Computed values

PBEsol+U+V predicts that Li3Co2Fe2O8 (space group C2/m) (element: Fe) has an average linear-response Hubbard U of 6.73 eV, a linear-response inter-site V averaged over the ligands of 0.94 eV and a d character of the VBM (PBEsol+U+V) of 16 %.
PBEsol+U+V predicts that Cs2Mn5O9 (space group P-3m1) (element: Mn) has an average linear-response Hubbard U of 7.83 eV, a linear-response inter-site V averaged over the ligands of 1.32 eV and a d character of the VBM (PBEsol+U+V) of 17 %.
PBEsol+U+V predicts that CrVP2S6 (space group C2) (element: Cr) has an average linear-response Hubbard U of 6.82 eV, a linear-response inter-site V averaged over the ligands of 0.47 eV and a d character of the VBM (PBEsol+U+V) of 23 %.
PBEsol+U+V predicts that TlBiFeO3Cl (space group P4/nmm) (element: Fe) has an average linear-response Hubbard U of 6.16 eV, a linear-response inter-site V averaged over the ligands of 1.06 eV and a d character of the VBM (PBEsol+U+V) of 6 %.
PBEsol+U+V predicts that Fe5F14 (space group C2) (element: Fe) has an average linear-response Hubbard U of 6.02 eV, a linear-response inter-site V averaged over the ligands of 1.30 eV and a d character of the VBM (PBEsol+U+V) of 79 %.
PBEsol+U+V predicts that RbCoO2 (space group Pna21) (element: Co) has an average linear-response Hubbard U of 7.17 eV, a linear-response inter-site V averaged over the ligands of 1.65 eV and a d character of the VBM (PBEsol+U+V) of 17 %.